Crystal  Space group  Method  Result
Pd2Au3Sn8  P2/m  r²SCAN  resistivity times mean free path along worst axis 22.6 ×10⁻¹⁶ Ω m²
rhombohedral LaPd2Si  R-3m, rhombohedral  optB88-vdW  density of states within about 0.2 eV of the Fermi level 0.551 states/eV per atom; mean Fermi velocity 5.676 10⁵ m/s